r²SCAN+rVV10 predicts that Sr2SbCl (R-3m) has a conventional cell volume (hexagonal axes, Z = 3) of 406.6 Å³ and a volume per atom of 33.88 Å³.
HSE06 gives NaLi2LuP2 (P-3m1) a conventional cell volume (Z = 1) of 103.4 Å³.
PBEsol gives ZrAl2Si (zirconium aluminum silicide) (I4/mmm) a conventional cell volume (8 atoms) of 131.5 Å³.
r²SCAN+U+rVV10 gives VCl3 (P63/mcm) a conventional cell volume (Z = 2) of 191.0 Å³ and a volume per atom of 23.88 Å³.
PET-MAD-S 1.6+D3(BJ) (machine-learned potential) predicts that C10Br8 (P21/c) has a conventional cell volume (Z = 2) of 763.8 Å³.
r²SCAN+SOC gives In2NP (R3m) a conventional cell volume (hexagonal axes, Z = 3) of 244.4 Å³.
r²SCAN+U gives TiVO4 (titanium vanadium oxide) (Cm) a conventional cell volume (12 atoms) of 135.5 Å³.
BLYP predicts that rock-salt chromium nitride has a conventional cell volume of 73.20 Å³ and a number of formula units Z of 4.
r²SCAN+rVV10 predicts that PbInTe2 (lead indium telluride) (R-3m) has a conventional cell volume (hexagonal axes, 12 atoms) of 380.5 Å³.
PBE predicts that ordered SnS0.5Te0.5 (P4/mmm) has a conventional cell volume of 116.6 Å³ and a number of atoms in the cell of 4.
r²SCAN+rVV10 predicts that CuGe6Te7 (R-3) has a conventional cell volume (hexagonal axes, Z = 6) of 2388 Å³.
r2SCAN gives CaHf2O5 (Cmcm) a conventional cell volume of 460.2 Å³, a number of atoms in the cell of 32 and a volume per atom of 14.38 Å³.